DFT results

RaCuS3 [P21] was studied in r2SCAN+rVV10, where its Fermi-level DOS including spin-orbit effects equals 0.58 per eV per atom.